Calculated properties

Formula, Symmetry, Method, Conduction-band-edge spin splitting calculated with HSE06 [meV], HSE06+SOC band gap [eV], VB-edge spin splitting Δ_v from HSE06 [meV], Difference between the minimum direct gap and the fundamental gap (HSE06+SOC) [eV], Valley splitting at the valence band maximum (HSE06) [meV]
CsPbTeF, P-6m2, HSE06 with spin-orbit coupling, 1484, 0.50, 490, 0.00, 490